* hexagonal vanadium diarsenide [#181]: DFT-r2SCAN volume of the unit cell (9 atoms) 138.4 Å³
* orthorhombic MoRu₇ [#42]: DFT-PBEsol volume of the unit cell (Z = 4) 433.3 Å³
* cubic CoNi₃Si₈ [#221]: PET-OMAD-S (machine-learned potential) volume of the conventional unit cell 153.9 Å³, number of formula units Z 1, volume per atom 12.83 Å³
* monoclinic scandium borate [#15]: DFT-HSE06 unit-cell volume (60 atoms) 566.4 Å³
* tetragonal Ta₂RuAu [#123]: DFT-r2SCAN conventional cell volume 268.0 Å³, number of formula units Z 4
* PbSiCSn [P3m1]: vdW-DF2 unit cell volume (8 atoms) 194.7 Å³
* cubic La₂CrNiO₆ [#225]: DFT-PBEsol unit cell volume 447.7 Å³, number of atoms in the cell 40
* rock salt tantalum carbide [#225]: SevenNet-0 (machine-learned potential) unit cell volume (8 atoms) 90.19 Å³
* tetragonal CeCuOS [#129]: DFT-PBEsol conventional cell volume 122.5 Å³, number of atoms in the cell 8
* tetragonal Co₃B₂ [#127]: DFT-r2SCAN volume of the conventional unit cell 83.30 Å³, number of atoms in the cell 10
* tetragonal Zr₂Pd₂CuAgIn₂ [#115]: DFT-r2SCAN unit cell volume 142.4 Å³, number of formula units Z 1
* hexagonal MnPdGe [#189]: DFT-r2SCAN cell volume V 135.0 Å³, number of atoms in the cell 9
* rhombohedral CoSnCl₆ [#148]: DFT-r2SCAN unit cell volume (hexagonal axes, Z = 3) 548.7 Å³
* Mn [Fm-3m]: MEAM (force field) unit cell volume (4 atoms) 50.07 Å³
* tetragonal zirconium dialuminide [#141]: PET-OMat-S (machine-learned potential) unit cell volume 435.0 Å³, number of atoms in the cell 24, volume per atom 18.12 Å³
* tetragonal YInOSe₂ [#129]: DFT-PBEsol conventional cell volume 207.4 Å³, number of formula units Z 2, volume per atom 20.74 Å³